trigonal Lu2O2Se (P-3m1, #164), temperature: 300 by Boltzmann equation in r2SCAN+rVV10 -> average lattice thermal conductivity at 300 K (r2SCAN+rVV10) 16.0 W/m-K, κ_lat along the lowest-conductivity axis (T = 300 K, BTE, r²SCAN) 11.38 W/m-K, κL,max/κL,min at 300 K (r2SCAN, BTE) 1.61, average phonon linewidth-to-frequency ratio at 300 K from the Boltzmann transport equation with r2SCAN 0.91 %, r2SCAN BTE coherent share of κ_lat at 300 K 0.58 %
half-Heusler RuTeZr, temperature: 300 by Boltzmann equation in r2SCAN+rVV10 -> average lattice thermal conductivity at 300 K (r2SCAN+rVV10) 19.4 W/m-K, κ_lat along the lowest-conductivity axis (T = 300 K, BTE, r²SCAN) 19.35 W/m-K, κL,max/κL,min at 300 K (r2SCAN, BTE) 1.00, average phonon linewidth-to-frequency ratio at 300 K from the Boltzmann transport equation with r2SCAN 0.33 %, r2SCAN BTE coherent share of κ_lat at 300 K 0.49 %